Simulation summary

Compound  Symmetry  Method  Remark  Result
Sn3Si2  R3m  GFN1-xTB (tight binding)  -  volume of the unit cell (hexagonal axes, 30 atoms) 861.6 Å³
V2FeIr9  P4/mmm  GGA-PBEsol  not the ground state  volume of the unit cell 163.2 Å³; number of formula units Z 1
Pd5Ag3  Amm2  EAM (force field)  -  volume of the unit cell (16 atoms) 247.4 Å³; volume per atom 15.46 Å³
As4SO7  P-1  HSE06+D3  -  volume of the unit cell 418.8 Å³; number of formula units Z 2
UN2  Fm-3m  GGA-PBE  -  volume of the unit cell 147.0 Å³; number of atoms in the cell 12
HfTiO4  P-4m2  DFT-LDA  -  volume of the unit cell 59.74 Å³; number of atoms in the cell 6
CaNi2Al3  P6/mmm  r²SCAN  -  volume of the unit cell 96.72 Å³; number of atoms in the cell 6; volume per atom 16.12 Å³
ZrW2N3  I4/mmm  PET-OMat-S (machine-learned potential)  -  volume of the unit cell 130.6 Å³; number of atoms in the cell 12
SrCaGaSbO6  I-4  r²SCAN  -  volume of the unit cell (20 atoms) 238.0 Å³; volume per atom 11.90 Å³
LaIrSi  P213  revTPSS  -  volume of the unit cell (12 atoms) 258.6 Å³; volume per atom 21.55 Å³
Mo3Pd3C  C2/m  revTPSS  -  volume of the unit cell 1142 Å³; number of formula units Z 12
Si6C4SnGe  Cm  GGA-PBEsol  -  volume of the unit cell 349.5 Å³; number of atoms in the cell 24; volume per atom 14.56 Å³
Ba2MnMoO6  Fm-3m  MACE-MPA-0 (machine-learned potential)  -  volume of the unit cell 578.7 Å³; number of atoms in the cell 40
Nb3V3S8  Pm  GGA-PBEsol  -  volume of the unit cell 244.1 Å³; number of atoms in the cell 14; volume per atom 17.43 Å³
AlIn  P4/mmm  SevenNet-0 (machine-learned potential)  -  volume of the unit cell 44.64 Å³; number of formula units Z 1
GaTeI  Pnma  r2SCAN+rVV10  -  volume of the unit cell 418.4 Å³; number of formula units Z 4
BaWF8  P2_1/c  r²SCAN  -  volume of the unit cell 588.0 Å³; number of atoms in the cell 40
Y3NiLi2Al3  P-62m  MACE-MPA-0 (machine-learned potential)  -  volume of the unit cell (9 atoms) 183.4 Å³; volume per atom 20.38 Å³
AlB2Sb3  P3m1  DFT-LDA  -  volume of the unit cell (6 atoms) 123.6 Å³
BiInTe3  Cm  SCAN+rVV10  -  volume of the unit cell (Z = 2) 328.3 Å³
SrCaZr2O6  P4/mmm  MACE-MPA-0 (machine-learned potential)  -  volume of the unit cell (10 atoms) 145.9 Å³; volume per atom 14.59 Å³
MoReC2Se2  P2/m  DFT-LDA  -  volume of the unit cell 89.68 Å³; number of formula units Z 1
LuCuO3  R-3c  SevenNet-0 (machine-learned potential)  -  volume of the unit cell (hexagonal axes, 30 atoms) 317.4 Å³
rock-salt AgI  -  PET-OMAD-S (machine-learned potential)  -  volume of the unit cell 214.5 Å³; number of atoms in the cell 8